DFT results

formula & symmetry & method & spin-orbit-induced spin splitting in the valence band [meV] & spin splitting Δ$_{CB}$ [meV] & CB spin-splitting coefficient α [eV Å] \\
\hline
Na$_2$Mg$_2$BiP & P4mm, no. 99 & r2SCAN+SOC & 0.00 & 36 & 0.91 \\